Computed values

We ran DD-RSH-CAM on a missing selenium atom (VSe) in AsSe$_2$ in C2 (Wyck. 4c, x/a = 0.03, y/b = 0.28, z/c = 0.93) (remark: further charges may be stable; From another starting structure this defect rearranged the whole cell, so a lower form exists, its energies are upper limits, and its levels may be wrong) and found that its (+2/0) charge transition level above the VBM is 0.29 eV, its (+2/0) charge transition level below the CBM is 1.54 eV, its (0/-2) charge transition level above the VBM is 1.49 eV and its (0/-2) charge transition level below the CBM is 0.34 eV.
We ran hybrid DFT (HSE06) on a zirconium antisite on the molybdenum site (ZrMo) in zirconium molybdate in C2/m (remark: further charges may be stable) and found that its (+4/+2) charge transition level above the VBM is 1.54 eV, its (+4/+2) charge transition level below the CBM is 2.89 eV, its (+2/+1) charge transition level above the VBM is 1.91 eV, its (+2/+1) charge transition level below the CBM is 2.52 eV, its (+1/-2) charge transition level above the VBM is 1.98 eV and its (+1/-2) charge transition level below the CBM is 2.45 eV.
When an oxygen interstitial (O$_\text{i}$) in γ-calcium orthogermanate is calculated with r2SCAN with HSE06 band edges, the (+2/+1) charge transition level above the VBM is 0.04 eV, the (+2/+1) charge transition level below the CBM is 5.43 eV, the (+1/0) charge transition level above the VBM is 1.21 eV, the (+1/0) charge transition level below the CBM is 4.25 eV, the (0/-1) charge transition level above the VBM is 2.91 eV and the (0/-1) charge transition level below the CBM is 2.56 eV.
When Zn on Se's site in MgZnSe2 in P3m1 (site 1a at 0 0 0.62) is calculated with r2SCAN+rVV10 with HSE06 band edges (remark: further charges may be stable), the (+2/+1) charge transition level above the VBM is 1.43 eV, the (+2/+1) charge transition level below the CBM is 1.34 eV, the (+1/0) charge transition level above the VBM is 1.85 eV, the (+1/0) charge transition level below the CBM is 0.93 eV, the (0/-1) charge transition level above the VBM is 2.40 eV and the (0/-1) charge transition level below the CBM is 0.38 eV.
We ran DD-RSH-CAM on interstitial hydrogen (H$_\text{i}$) in spinel ZnSc$_2$O$_4$ and found that its (+1/-1) charge transition level above the VBM is 5.19 eV and its (+1/-1) charge transition level below the CBM is 1.22 eV.
When a missing silver atom (VAg) in chalcopyrite silver indium telluride is calculated with hybrid DFT (HSE06), the (0/-1) charge transition level above the VBM is 0.03 eV and the (0/-1) charge transition level below the CBM is 0.96 eV.
We ran DD-RSH-CAM on a thulium-on-cesium substitution (TmCs) in anti-CdCl2-type cesium monoxide (remark: further charges may be stable; 4f levels left out) and found that its (+2/+1) charge transition level above the VBM is 1.75 eV, its (+2/+1) charge transition level below the CBM is 1.69 eV, its (+1/0) charge transition level above the VBM is 3.06 eV and its (+1/0) charge transition level below the CBM is 0.37 eV.
We ran hybrid DFT (HSE06) on Cl on O's site in MgTa2O6 in P42/mnm (site 4f at 0.31 0.31 0) (remark: further charges may be stable) and found that its (+1/-1) charge transition level above the VBM is 4.38 eV and its (+1/-1) charge transition level below the CBM is 0.02 eV.
We ran r2SCAN+rVV10 with HSE06 band edges on a barium antisite on the antimony site (BaSb) in Ba$_2$GeSb$_4$S$_{10}$ in P4$_2$/mbc (8h site at (0.04, 0.84, 0)) and found that its (+1/-1) charge transition level above the VBM is 0.32 eV and its (+1/-1) charge transition level below the CBM is 1.53 eV.
We ran DD-RSH-CAM on a phosphorus-on-sulfur substitution (PS) in zirconium trisulfide in P2$_1$/m (Wyckoff 2e, x = 0.03, y = 0.25, z = 0.83) and found that its (+3/+2) charge transition level above the VBM is 0.53 eV, its (+3/+2) charge transition level below the CBM is 1.70 eV, its (+2/+1) charge transition level above the VBM is 0.65 eV, its (+2/+1) charge transition level below the CBM is 1.58 eV, its (+1/0) charge transition level above the VBM is 1.34 eV and its (+1/0) charge transition level below the CBM is 0.90 eV.
When an antimony antisite on the bismuth site (SbBi) in Ba$_2$BiSbO$_6$ in R-3 is calculated with hybrid DFT (HSE06), the (+2/0) charge transition level above the VBM is 1.52 eV, the (+2/0) charge transition level below the CBM is 1.34 eV, the (0/-2) charge transition level above the VBM is 2.59 eV and the (0/-2) charge transition level below the CBM is 0.28 eV.
When an aluminum-on-zinc substitution (AlZn) in Zn$_2$BeO$_3$ in Imm2 is calculated with DD-RSH-CAM, the (+1/0) charge transition level above the VBM is 5.11 eV and the (+1/0) charge transition level below the CBM is 0.06 eV.